Calculated properties

r²SCAN+rVV10 predicts that Cu₄HfTe₄ in No. 121 has an rms thermal displacement of Cu atoms parallel to c at 298 K of 0.113 Å, an rms displacement of Cu perpendicular to c at 298 K of 0.121 Å, an rms thermal displacement of Hf atoms parallel to c at 298 K of 0.076 Å, an rms displacement of Hf perpendicular to c at 298 K of 0.081 Å, an rms thermal displacement of Te atoms parallel to c at 298 K of 0.098 Å and an rms displacement of Te perpendicular to c at 298 K of 0.099 Å. r²SCAN+U predicts that BaNi(SeO₃)₂ in No. 15 has a u_rms(Se) along a at 298 K of 0.113 Å, a √⟨u_b²⟩ of Se at 298 K of 0.093 Å, an rms thermal displacement of Se atoms parallel to c at 298 K of 0.092 Å, a u_rms(O) along a at 298 K of 0.147 Å, a √⟨u_b²⟩ of O at 298 K of 0.123 Å and an rms thermal displacement of O atoms parallel to c at 298 K of 0.116 Å. r²SCAN+rVV10 predicts that Ag₂HgSI₂ in No. 36 has a u_rms(Ag) along a at 298 K of 0.216 Å, a √⟨u_b²⟩ of Ag at 298 K of 0.249 Å, an rms thermal displacement of Ag atoms parallel to c at 298 K of 0.273 Å, a u_rms(Hg) along a at 298 K of 0.206 Å, a √⟨u_b²⟩ of Hg at 298 K of 0.194 Å and an rms thermal displacement of Hg atoms parallel to c at 298 K of 0.158 Å. r²SCAN predicts that Ag₂Cr₃SbS₈ in No. 166 has an rms thermal displacement of S atoms parallel to c at 298 K of 0.086 Å and an rms displacement of S perpendicular to c at 298 K of 0.086 Å. r²SCAN predicts that SrY2O4 in Pnma has a u_rms(O) along a at 298 K of 0.087 Å, a √⟨u_b²⟩ of O at 298 K of 0.076 Å and an rms thermal displacement of O atoms parallel to c at 298 K of 0.082 Å. r²SCAN+rVV10 gives alpha-beryllium diiodide a u_rms(Be) along a at 298 K of 0.180 Å, a √⟨u_b²⟩ of Be at 298 K of 0.174 Å, an rms thermal displacement of Be atoms parallel to c at 298 K of 0.142 Å, a u_rms(I) along a at 298 K of 0.182 Å, a √⟨u_b²⟩ of I at 298 K of 0.178 Å and an rms thermal displacement of I atoms parallel to c at 298 K of 0.153 Å. r²SCAN+rVV10 gives CsCuS₄ in No. 19 a u_rms(Cs) along a at 298 K of 0.169 Å, a √⟨u_b²⟩ of Cs at 298 K of 0.160 Å, an rms thermal displacement of Cs atoms parallel to c at 298 K of 0.145 Å, a u_rms(Cu) along a at 298 K of 0.105 Å, a √⟨u_b²⟩ of Cu at 298 K of 0.140 Å and an rms thermal displacement of Cu atoms parallel to c at 298 K of 0.156 Å. r²SCAN predicts that holmium oxysulfate in No. 15 has a u_rms(Ho) along a at 298 K of 0.075 Å, a √⟨u_b²⟩ of Ho at 298 K of 0.066 Å, an rms thermal displacement of Ho atoms parallel to c at 298 K of 0.067 Å, a u_rms(S) along a at 298 K of 0.073 Å, a √⟨u_b²⟩ of S at 298 K of 0.064 Å and an rms thermal displacement of S atoms parallel to c at 298 K of 0.068 Å. r²SCAN+rVV10 predicts that Ba₂Zr₆BCl₁₇ in No. 87 has an rms thermal displacement of Ba atoms parallel to c at 298 K of 0.127 Å, an rms displacement of Ba perpendicular to c at 298 K of 0.163 Å, an rms thermal displacement of Zr atoms parallel to c at 298 K of 0.090 Å, an rms displacement of Zr perpendicular to c at 298 K of 0.098 Å, an rms thermal displacement of B atoms parallel to c at 298 K of 0.085 Å and an rms displacement of B perpendicular to c at 298 K of 0.096 Å. r²SCAN predicts that MgMoO₄·H₂O in No. 2 has a u_rms(O) along a at 298 K of 0.115 Å, a √⟨u_b²⟩ of O at 298 K of 0.109 Å, an rms thermal displacement of O atoms parallel to c at 298 K of 0.127 Å, a u_rms(H) along a at 298 K of 0.158 Å, a √⟨u_b²⟩ of H at 298 K of 0.161 Å and an rms thermal displacement of H atoms parallel to c at 298 K of 0.264 Å. r²SCAN predicts that Ag2GaSbS4 in Pmn21 has a u_rms(Sb) along a at 298 K of 0.125 Å, a √⟨u_b²⟩ of Sb at 298 K of 0.124 Å, an rms thermal displacement of Sb atoms parallel to c at 298 K of 0.128 Å, a u_rms(S) along a at 298 K of 0.116 Å, a √⟨u_b²⟩ of S at 298 K of 0.127 Å and an rms thermal displacement of S atoms parallel to c at 298 K of 0.129 Å. r²SCAN predicts that Zr₂FeNiSb₂ in No. 122 has an rms thermal displacement of Sb atoms parallel to c at 298 K of 0.063 Å and an rms displacement of Sb perpendicular to c at 298 K of 0.063 Å. r²SCAN predicts that CaZnSn in No. 186 has an rms thermal displacement of Ca atoms parallel to c at 298 K of 0.096 Å, an rms displacement of Ca perpendicular to c at 298 K of 0.103 Å, an rms thermal displacement of Zn atoms parallel to c at 298 K of 0.135 Å, an rms displacement of Zn perpendicular to c at 298 K of 0.096 Å, an rms thermal displacement of Sn atoms parallel to c at 298 K of 0.096 Å and an rms displacement of Sn perpendicular to c at 298 K of 0.085 Å. r²SCAN gives Na₄B₂O₅ in No. 15 a u_rms(O) along a at 298 K of 0.094 Å, a √⟨u_b²⟩ of O at 298 K of 0.101 Å and an rms thermal displacement of O atoms parallel to c at 298 K of 0.122 Å. r²SCAN gives LaNiSn in No. 62 a u_rms(Sn) along a at 298 K of 0.089 Å, a √⟨u_b²⟩ of Sn at 298 K of 0.084 Å and an rms thermal displacement of Sn atoms parallel to c at 298 K of 0.093 Å. r²SCAN predicts that disodium phosphonate in No. 14 has a u_rms(P) along a at 298 K of 0.102 Å, a √⟨u_b²⟩ of P at 298 K of 0.098 Å, an rms thermal displacement of P atoms parallel to c at 298 K of 0.090 Å, a u_rms(O) along a at 298 K of 0.129 Å, a √⟨u_b²⟩ of O at 298 K of 0.130 Å and an rms thermal displacement of O atoms parallel to c at 298 K of 0.113 Å. r²SCAN gives Ca₂Hf₇O₁₆ in No. 148 an rms thermal displacement of Ca atoms parallel to c at 298 K of 0.078 Å, an rms displacement of Ca perpendicular to c at 298 K of 0.085 Å, an rms thermal displacement of Hf atoms parallel to c at 298 K of 0.054 Å, an rms displacement of Hf perpendicular to c at 298 K of 0.055 Å, an rms thermal displacement of O atoms parallel to c at 298 K of 0.074 Å and an rms displacement of O perpendicular to c at 298 K of 0.074 Å. r²SCAN+rVV10 gives NH4Be2(BO3)F2 in R3 an rms thermal displacement of B atoms parallel to c at 298 K of 0.116 Å, an rms displacement of B perpendicular to c at 298 K of 0.063 Å, an rms thermal displacement of O atoms parallel to c at 298 K of 0.149 Å, an rms displacement of O perpendicular to c at 298 K of 0.064 Å, an rms thermal displacement of F atoms parallel to c at 298 K of 0.118 Å and an rms displacement of F perpendicular to c at 298 K of 0.137 Å. r²SCAN gives Ti₂GeSi₃ in No. 20 a u_rms(Si) along a at 298 K of 0.073 Å, a √⟨u_b²⟩ of Si at 298 K of 0.080 Å and an rms thermal displacement of Si atoms parallel to c at 298 K of 0.065 Å. r²SCAN gives LiSmEu₂O₄ in No. 62 a u_rms(Eu) along a at 298 K of 0.077 Å, a √⟨u_b²⟩ of Eu at 298 K of 0.074 Å, an rms thermal displacement of Eu atoms parallel to c at 298 K of 0.087 Å, a u_rms(O) along a at 298 K of 0.086 Å, a √⟨u_b²⟩ of O at 298 K of 0.082 Å and an rms thermal displacement of O atoms parallel to c at 298 K of 0.090 Å. r²SCAN gives CaLaGaO₄ in No. 62 a u_rms(Ga) along a at 298 K of 0.078 Å, a √⟨u_b²⟩ of Ga at 298 K of 0.079 Å, an rms thermal displacement of Ga atoms parallel to c at 298 K of 0.065 Å, a u_rms(O) along a at 298 K of 0.089 Å, a √⟨u_b²⟩ of O at 298 K of 0.087 Å and an rms thermal displacement of O atoms parallel to c at 298 K of 0.083 Å. r²SCAN+rVV10 gives LiSrBi in No. 62 a u_rms(Li) along a at 298 K of 0.174 Å, a √⟨u_b²⟩ of Li at 298 K of 0.130 Å, an rms thermal displacement of Li atoms parallel to c at 298 K of 0.133 Å, a u_rms(Sr) along a at 298 K of 0.104 Å, a √⟨u_b²⟩ of Sr at 298 K of 0.109 Å and an rms thermal displacement of Sr atoms parallel to c at 298 K of 0.118 Å. r²SCAN gives Mg₂ZnO₃ in No. 164 an rms thermal displacement of Mg atoms parallel to c at 298 K of 0.066 Å, an rms displacement of Mg perpendicular to c at 298 K of 0.065 Å, an rms thermal displacement of Zn atoms parallel to c at 298 K of 0.069 Å, an rms displacement of Zn perpendicular to c at 298 K of 0.072 Å, an rms thermal displacement of O atoms parallel to c at 298 K of 0.067 Å and an rms displacement of O perpendicular to c at 298 K of 0.067 Å. r²SCAN gives Er₂Mg₂Ru in No. 139 an rms thermal displacement of Er atoms parallel to c at 298 K of 0.095 Å, an rms displacement of Er perpendicular to c at 298 K of 0.085 Å, an rms thermal displacement of Mg atoms parallel to c at 298 K of 0.117 Å, an rms displacement of Mg perpendicular to c at 298 K of 0.119 Å, an rms thermal displacement of Ru atoms parallel to c at 298 K of 0.099 Å and an rms displacement of Ru perpendicular to c at 298 K of 0.074 Å. r²SCAN predicts that lanthanum indium oxide in No. 11 has a u_rms(O) along a at 298 K of 0.097 Å, a √⟨u_b²⟩ of O at 298 K of 0.085 Å and an rms thermal displacement of O atoms parallel to c at 298 K of 0.101 Å. r²SCAN gives LiMgAlF₆ in No. 150 an rms thermal displacement of F atoms parallel to c at 298 K of 0.092 Å and an rms displacement of F perpendicular to c at 298 K of 0.088 Å. r²SCAN gives Nb2Ir2InSb in I-42d an rms thermal displacement of Sb atoms parallel to c at 298 K of 0.063 Å and an rms displacement of Sb perpendicular to c at 298 K of 0.062 Å. r²SCAN predicts that LiLa₂RuO₆ in No. 14 has a u_rms(Li) along a at 298 K of 0.119 Å, a √⟨u_b²⟩ of Li at 298 K of 0.121 Å, an rms thermal displacement of Li atoms parallel to c at 298 K of 0.111 Å, a u_rms(La) along a at 298 K of 0.080 Å, a √⟨u_b²⟩ of La at 298 K of 0.083 Å and an rms thermal displacement of La atoms parallel to c at 298 K of 0.075 Å. r²SCAN+U predicts that NaLiNi(PO4)F in P21/c has a u_rms(Ni) along a at 298 K of 0.075 Å, a √⟨u_b²⟩ of Ni at 298 K of 0.070 Å, an rms thermal displacement of Ni atoms parallel to c at 298 K of 0.069 Å, a u_rms(P) along a at 298 K of 0.068 Å, a √⟨u_b²⟩ of P at 298 K of 0.065 Å and an rms thermal displacement of P atoms parallel to c at 298 K of 0.068 Å. r²SCAN gives PdGeF6 in P-31c an rms thermal displacement of Pd atoms parallel to c at 298 K of 0.082 Å, an rms displacement of Pd perpendicular to c at 298 K of 0.084 Å, an rms thermal displacement of Ge atoms parallel to c at 298 K of 0.074 Å, an rms displacement of Ge perpendicular to c at 298 K of 0.077 Å, an rms thermal displacement of F atoms parallel to c at 298 K of 0.110 Å and an rms displacement of F perpendicular to c at 298 K of 0.105 Å. r²SCAN gives ZrSnTe in No. 129 an rms thermal displacement of Zr atoms parallel to c at 298 K of 0.066 Å, an rms displacement of Zr perpendicular to c at 298 K of 0.076 Å, an rms thermal displacement of Sn atoms parallel to c at 298 K of 0.081 Å, an rms displacement of Sn perpendicular to c at 298 K of 0.072 Å, an rms thermal displacement of Te atoms parallel to c at 298 K of 0.072 Å and an rms displacement of Te perpendicular to c at 298 K of 0.078 Å. r²SCAN+U predicts that ilmenite-type manganese metastannate has an rms thermal displacement of Mn atoms parallel to c at 298 K of 0.083 Å, an rms displacement of Mn perpendicular to c at 298 K of 0.079 Å, an rms thermal displacement of Sn atoms parallel to c at 298 K of 0.070 Å, an rms displacement of Sn perpendicular to c at 298 K of 0.059 Å, an rms thermal displacement of O atoms parallel to c at 298 K of 0.084 Å and an rms displacement of O perpendicular to c at 298 K of 0.076 Å.